Calculated properties

HSE06+D3 gives Cu₂ZnSiTe₂Se₂ (space group P1) a unit cell volume of 183.4 Å³ and a number of formula units Z of 1.

SevenNet-0 (machine-learned potential) gives Pb₂ZrSnO₆ (space group Fm3̄m) a unit cell volume of 576.5 Å³, a number of formula units Z of 4 and a volume per atom of 14.41 Å³.

r²SCAN gives hexagonal MnNiGa (space group P6₃/mmc) a unit cell volume of 77.82 Å³ and a number of atoms in the cell of 6.

PBE gives YO (space group Fm3̄m) a unit cell volume (Z = 4) of 112.2 Å³.